Fe4RhIr (space group C2/m) by r²SCAN => bulk modulus K 211 GPa
CaMg2Au2 (space group I4/mmm) by PET-MAD-S 1.6 (machine-learned potential) => bulk modulus K 62 GPa
ordered MnSb0.75As0.25 (space group P-6m2) by r²SCAN => bulk modulus K 54 GPa
TaAg2In (space group F-43m) by GGA-PBEsol => bulk modulus K 133 GPa
FePdO2 (space group R-3m) by r2SCAN+U => bulk modulus K 174 GPa
Mg2InN (space group R-3m) by HSE06 => bulk modulus K 65 GPa
dehydroxylated pyrophyllite (Al2Si4O11) (space group P-1) by r2SCAN+rVV10 => bulk modulus K 57 GPa
Ta2CP (space group P63/mmc) by r²SCAN => bulk modulus K 252 GPa
Al6As5N (space group P31m) by PET-OMAD-S (machine-learned potential) => bulk modulus K 79 GPa
Hf3ZrCN3 (space group Immm) by GGA-PBEsol => bulk modulus K 271 GPa
NiAuGe2 (space group P-3m1) by r²SCAN => bulk modulus K 128 GPa
W2O3(PO4)2 (space group P21/m) by r²SCAN => bulk modulus K 63 GPa
LaRu3Ni2 (space group P6/mmm) by r²SCAN => bulk modulus K 189 GPa
Ba2Mn2Zn2As2Te3 (space group I-4m2) by r2SCAN+rVV10 => bulk modulus K 48 GPa
CaYBiSe4 (space group P2/m) by r2SCAN+rVV10 => bulk modulus K 45 GPa
Li2FeRhO4 (space group Imma) by r2SCAN+U => bulk modulus K 134 GPa